DFT results

| Crystal | Symmetry | System | Theory | Result |
|---|---|---|---|---|
| 1T-HfSe2 | P-3m1 | sheet, 4 layers | PBE+D3(BJ) | cleaving energy 0.48 J/m² |
| TiGeSi | Fdd2 | - | SCAN | N(E) within ~0.2 eV of EF 0.345 states/eV per atom |